Calculated properties

Task: estimate the GGA-PBEsol result for AgPdY2 [P4/mmm, tetragonal].
Answer: conventional cell volume (Z = 1) 87.48 Å³

Q: What does r2SCAN+U give for Cr12O17S [P2/c, monoclinic]?
A: The unit cell volume (Z = 2) is 605.4 Å³.

Q: What does MACE-MPA-0 (machine-learned potential) give for InAl3Sb4 [P-43m, cubic]?
A: The unit cell volume is 250.6 Å³ and the number of formula units Z is 1.

Q: What does GGA-PBEsol give for SnSiF6 [P1]?
A: The unit cell volume (8 atoms) is 109.6 Å³.